Computed values

chalcopyrite silver aluminum telluride (temperature: 300, grain: 20) was studied in DFT-PBEsol, where its lattice thermal conductivity in its best direction at 300 K by the Boltzmann equation in PBEsol equals 2.17 W/(m K), its mean lattice thermal conductivity with one isotope of each element at 300 K by the Boltzmann equation in PBEsol equals 2.14 W/(m K), its share of the heat-carrying phonons' scattering that is by four-phonon collisions at 300 K by the Boltzmann equation in PBEsol equals 26.2 %, its free path beyond which half of the heat is carried at 300 K by the Boltzmann equation in PBEsol equals 85.4 nm, its lattice thermal conductivity along a at 300 K by the Boltzmann equation in PBEsol equals 2.17 W/(m K) and its lattice thermal conductivity along b at 300 K by the Boltzmann equation in PBEsol equals 2.17 W/(m K).